compound, symmetry, system, functional, remark, result
orthorhombic La2MgIr2, Immm, -, DFT (r2SCAN), -, reflectance (450 nm) 47 %; reflectance (550 nm) 44 %; reflectance (633 nm) 46 %; reflectance (650 nm) 47 %
hexagonal MgNi6As3P, P-6m2, -, DFT (r2SCAN), -, bulk modulus 160 GPa
SrLa2Se4, Fd-3m, -, DFT (r2SCAN), -, lowest optical phonon at the zone centre (negative if imaginary) 36.04 cm⁻¹; mean electronic relative permittivity 4.828; long-wavelength refractive index (mean over directions) 2.197; birefringence (extraordinary less ordinary index) 0.000
monoclinic Pt3AuB, C2/m, -, DFT (r2SCAN), -, elastic constant (C46) -2.4 GPa
monoclinic MgMoO3, Cc, "bands: r2scan, kelvin: 600", "r2SCAN+DMFT on the frontier bands at 600 K, paramagnetic", -, gap of the paramagnet by DMFT on the frontier bands 1.5 eV; lasting local moment by DMFT on the frontier bands 2 μB
Pd5SnBi, P4/mmm, -, DFT (r2SCAN), -, "electrons per atom (filled shells, Pd 4d) 9.4; band centre from the Fermi level (filled shells, Pd 4d) -3.11 eV; electrons per atom (filled shells, Sn 5s) 1.4; band centre from the Fermi level (filled shells, Sn 5s) -8.17 eV; electrons per atom (filled shells, Sn 5p) 2.5; band centre from the Fermi level (filled shells, Sn 5p) -4.38 eV"
rhombohedral TlIO3, R3m, -, r2SCAN shifted to the HSE06 gap, -, onset of direct absorption at 1 per μm 3.80 eV; computed onset above band gap 0.00 eV; onset of direct absorption at 10 per μm 4.42 eV; direct absorption at 589 nm 0.00 per μm; efficiency of an ideal solar cell 0.5 μm thick by direct absorption 0.2 %
trigonal CaZnTe2, P-31m, -, TM, -, volume 27.6 Å³ per atom
cubic Sc2GeSe4, Fd-3m, p-type carriers, r2SCAN + spin-orbit coupling, "The undoped crystal's own electrons and holes change the coefficient by 10 μV/K or more up to 10¹⁸ per cm³ at 600 K and up to 10¹⁹ at 900 K, and the second set's often at heavier doping and lower temperature too. Those values hang on the gap, and on giving electrons and holes the same relaxation time. r2SCAN usually makes a gap too narrow. HSE06 gives these bands a gap of 1.19 eV", Seebeck coefficient at 300 K (doping 1e+18 per cm³) 609 μV/K; Seebeck coefficient at 300 K (doping 1e+19 per cm³) 413 μV/K; Seebeck coefficient at 300 K (doping 1e+20 per cm³) 228 μV/K; Seebeck coefficient at 300 K (doping 1e+21 per cm³) 71 μV/K
rhombohedral Rb3In3RhO8, R-3m, -, DFT (r2SCAN), -, net magnetic moment 0.07 μB per atom
tetragonal CaPt4Ge2, P4_2/mnm, -, DFT (r2SCAN), -, nearest neighbours (Pt–Ge) 2.50 Å; nearest neighbours (Ca–Ge) 3.04 Å
trigonal Zn3In2S6, P3m1, -, r2SCAN+rVV10, -, "band centre from the valence band top (filled shells, S 3p) -3.69 eV"
monoclinic C4H2KN3O, P2_1/c, -, hybrid DFT (HSE06), -, computed band gap 5.08 eV
Na2PdPb, C2/m, -, DFT (r2SCAN), -, permittivity at 633 nm (ε1) -2.5; permittivity at 633 nm (ε2) 11
trigonal CaGeIrO6, P-31c, at a temperature of 600 K, DFT (r2SCAN), -, median free path (heat carriers) 16 nm; median speed (heat carriers) 2.8 km/s; median lifetime (heat carriers) 6.2 ps
monoclinic CsRbAu2Te2Se4, C2, uniaxially strained by -0.5% along [100], DFT (r2SCAN), -, lowest optical phonon at the zone centre (negative if imaginary) 13.67 cm⁻¹; mean electronic relative permittivity 6.479; long-wavelength refractive index (mean over directions) 2.545
LiLaNp2O8, Cmmm, -, r2SCAN+U, -, formation energy -3.01 eV per atom
Sc2Ni2Si, C2/c, -, DFT (r2SCAN), -, volume 15.2 Å³ per atom
tetragonal Al2BiP, I-42d, nitrogen interstitial, "r2SCAN+rVV10, against HSE06's band edges", -, "defect's donor level, below the conduction-band bottom 1.20 eV; defect's acceptor level, above the valence-band top 0.79 eV; defect's deepest level, from the nearer band edge 0.67 eV"
Y5Sc4, I4/mmm, -, DFT (r2SCAN), -, colour CIELAB (L*) 77; colour CIELAB (a*) 1; colour CIELAB (b*) 4; colour CIELAB (C*) 5
tetragonal Ce5Tl3, I4/mcm, -, DFT (r2SCAN), -, mean Bader basin volume (Ce) 26.8 Å³; mean Bader basin volume (Tl) 38.7 Å³
rhombohedral SrLa3Pt8, R3m, -, DFT (r2SCAN), -, reflectance (450 nm) 51 %; reflectance (550 nm) 53 %; reflectance (633 nm) 60 %; reflectance (650 nm) 61 %
monoclinic C13H10FNO, P2_1, -, r2SCAN+rVV10, -, energy above hull 225 meV/atom; cohesive energy 5.25 eV/atom; density 1.49 g/cm³
monoclinic MgPbCdZnTe4, P2/m, -, BLYP, doubtful: it includes the strain energy of another functional's geometry, formation energy -0.37 eV per atom
monoclinic ZnNi2O4, Cm, -, r2SCAN+U shifted to the HSE06 gap, -, computed onset above band gap 0.39 eV; onset of direct absorption at 10 per μm 1.80 eV; direct absorption at 589 nm 19 per μm; efficiency of an ideal solar cell 0.5 μm thick by direct absorption 22.9 %
rhombohedral La8P3OS4, R-3m, -, r2SCAN+rVV10, -, interband ε2 (3 eV) 4.9; interband ε2 (5 eV) 6.3
orthorhombic ScFeB2, Pnma, -, DFT (r2SCAN), -, plasma frequency 1.36 eV; rms Fermi velocity 2.02 ×10⁵ m/s; resistivity times mean free path 62.2 ×10⁻¹⁶ Ω m²; lowest plasma frequency 1.23 eV; highest plasma frequency 1.45 eV; resistivity times mean free path along best axis 58.7 ×10⁻¹⁶ Ω m²
monoclinic P4ON6, Pc, -, DFT (r2SCAN), -, energy above hull 11 meV/atom; cohesive energy 4.75 eV/atom; density 2.62 g/cm³
"Al2O3 with a largely disordered Ta3Ba metal gate, interfacial oxygen 2 nm⁻²", -, -, r2SCAN with HSE06 band edges, a learned potential made the glass; doubtful, hole barrier 5.161 eV
orthorhombic K2LiMnBr5, Cmc2_1, -, r2SCAN+U+rVV10, -, field gradient Vzz (Li) 0.099 ×10²¹ V/m²; field gradient's asymmetry (Li) 0.20; quadrupole coupling size (Li) 0.096 MHz; highest NQR line (Li) 0.048 MHz; field gradient Vzz (Mn) -0.80 ×10²¹ V/m²; field gradient's asymmetry (Mn) 0.75
hexagonal NbFeAl, P-62m, -, DFT (r2SCAN), -, states at the Fermi level 0.34 per eV per atom
cubic MgCuAuGa, F-43m, -, DFT (r2SCAN), -, shear modulus 20.0 GPa; Young's modulus 56.4 GPa; Poisson ratio 0.41; density 9.56 g/cm³; hydrostatic bulk modulus 106 GPa; universal anisotropy index 12